First-principles data

According to r2SCAN+rVV10, LaHICl (P63mc) (temperature: 600 K) has a frequency at 50% cumulative lattice thermal conductivity for 100 nm grains of 54 cm-1 and a frequency at 90% cumulative lattice thermal conductivity for 100 nm grains of 124 cm-1.
According to r²SCAN, Ti2Pt9Au (P4/mmm) has a titanium electric field gradient (V_zz) of -0.17 ×10²¹ V/m², an asymmetry parameter η of the Ti EFG tensor of 0.00, a magnitude of e²qQ/h at the Ti site of 1.03 MHz and a highest-frequency Ti NQR line of 0.221 MHz.
At the r2SCAN shifted to the HSE06 gap level, Na2Cu(OH)4 (Pna21) shows a n_∞ of 1.63, an ion-clamped dielectric constant of 2.65, an optical constant n at 589 nm of 1.66, a long-wavelength Δn of 0.003, a double refraction for 589 nm light of 0.008 and an Abbe number of 29.
According to r²SCAN, Pt2AgAu5 (I4/mmm) (-2% uniaxial strain along [110]) has a volume of 16.8 A^3/atom.
At the HSE06+SOC level, holes in MgZnS2 (R3m) shows a S (600 K, doping 1e+18 cm⁻³) of 711 uV/K, a S (600 K, doping 1e+19 cm⁻³) of 513 uV/K, a S (600 K, doping 1e+20 cm⁻³) of 319 uV/K and a S (600 K, doping 1e+21 cm⁻³) of 148 uV/K.
According to r2SCAN+rVV10, C7H24NNaO5S2 (P-1) has an electron effective mass for density of states calculations of 2.5 m_e, an electron effective density of states (Nc) at room temperature of 1e+20 cm^-3, an energy of the next conduction band above the lowest one of 0.05 eV, an effective mass of holes of 33 m_e, a hole DOS effective mass of 15 m_e and an effective DOS N_v (T = 300 K) of 1.5e+21 cm^-3.
According to r2SCAN+U+rVV10, CuAu2F8 (P-1) has a Cu-projected spin moment magnitude from a calculation with spin-orbit coupling of 0.80 Bohr magnetons.
At the HSE06+SOC level, holes in Ba2Cu2TeSF2 (P4mm) shows a S (300 K, doping 1e+18 cm⁻³) of 505 uV/K, a S (300 K, doping 1e+19 cm⁻³) of 307 uV/K, a S (300 K, doping 1e+20 cm⁻³) of 121 uV/K and a S (300 K, doping 1e+21 cm⁻³) of 47 uV/K.
At the HSE06+SOC level, electrons in CsBiO2 (C2/c) shows a S (900 K, doping 1e+18 cm⁻³) of -714 uV/K, a S (900 K, doping 1e+19 cm⁻³) of -516 uV/K, a S (900 K, doping 1e+20 cm⁻³) of -319 uV/K and a S (900 K, doping 1e+21 cm⁻³) of -129 uV/K.
At the r²SCAN level, Hf3ZrCo2 (Fmm2) shows a total DOS at the Fermi energy calculated with SOC of 0.71 per eV per atom and a cohesive energy per atom with spin-orbit coupling (SOC) of 5.69 eV/atom.
According to r²SCAN, Li3CuNp2Se6 (C2/m) has an electron effective mass m_e* at 5° from a of 13 m_e, a b-axis electron effective mass of 14 m_e and an electron effective mass in a direction tilted 5 degrees from the perpendicular to the ab plane of 37 m_e.
At the r²SCAN level, HfRh8 (I4/mmm) shows a ΔE_f of -0.29 eV/atom.
According to r²SCAN, V3Fe4 (R-3) has a single-crystal elastic constant C15 of 6.5 GPa.
At the r²SCAN level, Ti6RhSb2 (P-62m) shows an ε″ (interband, 0.5 eV) of 55, an ε″ (interband, 0.75 eV) of 42, an ε″ (interband, 1 eV) of 38, an ε″ (interband, 1.25 eV) of 35, an ε″ (interband, 1.5 eV) of 30 and an ε″ (interband, 2 eV) of 20.
According to GGA-PBEsol, HfSH2 (Pmn21) (using the HfSeH2 cell parameters) has a lowest zone-centre optic mode frequency (negative when imaginary) of 93.79 cm-1.
According to r2SCAN+U+rVV10, CsMgMn2Cl8 (P-3) has a theoretical energy gap for the semiconducting spin direction of 5.02 eV.